Simulation summary

Q: What does M11-L give for Sc2IrRu3As4 [C222]?
A: The density of states within about 0.4 eV of the Fermi energy is 0.491 states/eV per atom.

Q: What does LDA give for strontium platinum oxide (SrPt$_2$O$_6$) [#162]?
A: The density of states within about 0.4 eV of the Fermi energy is 0.807 states/eV per atom.

Q: What does LDA give for NbW3Se6Te2 [P-6m2] (+0.8% uniaxial strain along [1-100])?
A: The density of states within about 0.4 eV of the Fermi energy is 0.257 states/eV per atom.

Q: What does PBEsol give for the Cl$_{As}$ defect in NiAs-type aluminum arsenide (sublattice concentration 1/18)?
A: The density of states within about 0.4 eV of the Fermi energy is 0.172 states/eV per atom.

Q: What does N12 give for indium selenide (In$_3$Se) [#166]?
A: The density of states within about 0.4 eV of the Fermi energy is 0.398 states/eV per atom.

Q: What does HSEsol give for chromium molybdenum phosphide (CrMoP$_2$) [#187] (4/4 superlattice)?
A: The density of states within about 0.4 eV of the Fermi energy is 0.302 states/eV per atom.

Task: estimate the optPBE-vdW result for zinc vanadium sulfide (Zn$_2$VS$_4$) [#82].
Answer: density of states within about 0.4 eV of the Fermi energy 0.313 states/eV per atom, spin polarisation of the electronic states near the Fermi level 93.50 % and largest local magnetic moment (spin contribution) 0.997 μ_B

Q: What does r²SCAN give for VWBC [#6]?
A: The density of states within about 0.4 eV of the Fermi energy is 0.467 states/eV per atom.

Q: What does r²SCAN give for a neutral Hf vacancy (6-fold site) in Hf5IrGa2 [Fmmm] (32-atom cell)?
A: The density of states within about 0.4 eV of the Fermi energy is 0.854 states/eV per atom.

Q: What does HSE06+D3(BJ) give for C6H8As8S8 [C2/m] (at 3 GPa) (remark: doubtful: the cells may differ in a second way, such as a distortion that only some of them made, so their differences needn't come from the stated change)?
A: The density of states within about 0.4 eV of the Fermi energy is 0.227 states/eV per atom.

Task: estimate the WC result for the W-Ni-Rh compound WNiRh [#12] (2/2 superlattice).
Answer: density of states within about 0.4 eV of the Fermi energy 0.707 states/eV per atom

Task: estimate the LDA result for Ba5Bi3O [Fmmm].
Answer: density of states within about 0.4 eV of the Fermi energy 0.280 states/eV per atom

Q: What does vdW-DF-C09 give for Ta$_2$Nb$_2$SeS$_{11}$ [#6]?
A: The density of states within about 0.4 eV of the Fermi energy is 0.192 states/eV per atom.

Q: What does HSE06 give for the Zr-Fe-Al-Ni compound Zr$_6$Fe$_3$Al$_8$Ni [#5] (dopants on nearby sites) (remark: not the ground state)?
A: The density of states within about 0.4 eV of the Fermi energy is 0.493 states/eV per atom, the spin polarisation of the electronic states near the Fermi level is 18.25 %, the net magnetic moment of the simulation cell (spin only) is 10.3 μ_B and the largest local magnetic moment (spin contribution) is 3.154 μ_B.

Task: estimate the rVV10 result for Al substituting for Zn in Cu2ZnSnO4 [Pmm2] (1 in 4) (remark: doubtful: the cells may be in different spin or electronic states, so their differences needn't come from the stated change).
Answer: density of states within about 0.4 eV of the Fermi energy 0.274 states/eV per atom, spin polarisation of the electronic states near the Fermi level -10.56 % and net magnetic moment of the simulation cell (spin only) 2.251 μ_B

Q: What does r²SCAN give for Hf6Ti6AlIn3 [Fmm2]?
A: The density of states within about 0.4 eV of the Fermi energy is 0.875 states/eV per atom and the formation energy referenced to the Pmm2 phases of Hf$_3$Ti$_3$Al$_2$ and Hf$_3$Ti$_3$In$_2$ is 2.662 meV atom⁻¹.